First-principles data

When Fe₂LiNaSi₄O₁₂ in C2 is calculated with r2SCAN+U, the largest spin moment within a sphere is 4.01 μB.